Simulation summary

According to r2SCAN meta-GGA, Au2 P4 Sr1 (Fddd, #70) has a unit cell volume (56 atoms) of 1249 Å³.